DFT results

TaNiGa [F-43m], at 300 K by r²SCAN -> wavenumber below which modes carry 50% of the heat in a polycrystal with 100 nm grains 97 1/cm, wavenumber below which modes carry 90% of the heat in a polycrystal with 100 nm grains 186 1/cm
monoclinic sodium octafluorotantalate [C2/c, No. 15], external pressure of 4 GPa by HSE -> calculated Eg (direct) 6.779 eV
rhombohedral BaH2O10V2Zn3 [R-3m, No. 166], H vacancy, under the most favorable growth conditions for the defect by r2SCAN with HSE06 band edges (remark: further charges may be stable; By its imaginary polar vibration the perfect crystal would distort at 0 K, and these numbers are for the undistorted form) -> E_f(q = 0, EF = E_VBM) 1.94 eV, E_f(q = -1, EF = E_VBM) 3.13 eV
rhombohedral CrMn3Na3Se8 [R-3m, No. 166] by r²SCAN -> saturation magnetization 0.49 T, spin polarization at the Fermi level 100 %
orthorhombic AmF6K2 [Immm, No. 71] by r²SCAN -> hull distance 0.0 meV per atom, cohesion energy 4.45 eV atom⁻¹, crystallographic density Dx 4.80 g/cm^3, SOC-corrected formation energy -3.463 eV atom⁻¹
RbSbO2 [C2/c] by r2SCAN with spin–orbit coupling -> energy separation of the spin-split valence bands 0.00 meV, coefficient α of the SOC-induced valence-band spin splitting 0.00 eV Å, conduction-band spin splitting 0.00 meV, spin-splitting coefficient αCB 0.00 eV Å
monoclinic vanadium(III) oxyfluoride [P2_1, No. 4] by r2SCAN+U -> effective electron mass at 17° to the a* axis 4.1 m_e, conduction-band effective mass along b 4.6 m_e, me* at 17° from c 7.7 m_e
K6AtCl5 [C2/m] by r2SCAN+rVV10 -> hole mass 20° off the ab-plane normal 4.2 m_e, mh* (20° from a) 15 m_e, effective mass of holes in the b direction 20 m_e
cubic NaCl(100)/tetragonal AlInP2(001) [zincblende (100)] by r2SCAN+rVV10 -> work per unit area to separate the interface into two free surfaces 0.53 J/m², minimum distance across the interface d_min 2.94 Å, interfacial dipole -1.29 eV
trigonal CdSe5Zn4 [P3m1, No. 156] by r²SCAN -> highest polar longitudinal optical phonon frequency 246 1/cm
monoclinic Se2SrTe [Pm, No. 6] by r²SCAN (remark: signs depend on the cell's orientation) -> second-harmonic generation coefficient d33 -533 pm/V, second-harmonic generation coefficient d32 -475 pm/V, second-harmonic generation coefficient d11 -61.5 pm/V, second-harmonic generation coefficient d13 58.3 pm/V, second-harmonic generation coefficient d31 25.3 pm/V, second-harmonic generation coefficient d12 -1.08 pm/V
cubic perovskite NbO3Sr [Pm-3m, No. 221] by r²SCAN -> real part ε1 of the complex permittivity for 633 nm light -1.6, ε″(633 nm) 0.31
hexagonal AlCHfTa [P-6m2, No. 187] by the Boltzmann equation for a metal (on r2SCAN's electron-phonon coupling, with PBEsol's spin-orbit correction) -> conduction-electron mean free path at 300 K calculated with r2SCAN plus any correction for spin-orbit interaction 8.4 nm, intrinsic (phonon-limited) resistivity ρ at 300 K 28.69 uOhm cm, line resistivity at 8 nm linewidth and 300 K (square cross-section, r2SCAN with any spin-orbit coupling correction) 44.7 uOhm cm, Drude relaxation time at 300 K (r2SCAN, with any spin-orbit correction) 14.4 fs, maximum-to-minimum directional resistivity ratio from r2SCAN with any spin-orbit coupling correction 1.50, electrical resistivity due to phonon scattering at 300 K in the direction of highest conductivity (r²SCAN plus any spin-orbit coupling correction) 25.49 uOhm cm
Y2PdZn3Ga4 [P-4m2] by r²SCAN -> plasma energy 5.16 eV, r.m.s. Fermi speed 6.99 ×10⁵ m/s, product of electrical resistivity ρ and carrier mean free path λ 13.9 ×10⁻¹⁶ Ω m², smallest principal plasma frequency 4.90 eV, largest principal value of ωp 5.29 eV, product of bulk resistivity and mean free path (ρ0λ) along the optimal axis 13.3 ×10⁻¹⁶ Ω m²
rhombohedral HgSSeZn [R3m, No. 160], for T = 300 K by r2SCAN+rVV10 -> v_median of heat carriers along the axis of largest κ 1.4 km/s, median lifetime of heat-carrying phonons along the direction of highest thermal conductivity 5.0 ps
triclinic AgF11NaZr2 [P-1, No. 2] by r2SCAN and HSE06 -> high-frequency dielectric constant 2.26, ionic dielectric constant 5.68, index of refraction (n) 1.50, birefringence δ 0.074, reflectance in the transparent region below the gap 0.041, electronic polarisability 15.9 Å³ per formula unit